{"formula": "CuNpCl6", "sg": "C2/m, monoclinic", "xc": "r²SCAN+rVV10", "on-site magnetic moment m_Cu [μ_B]": -0.56, "on-site magnetic moment m_Np [μ_B]": 2.81}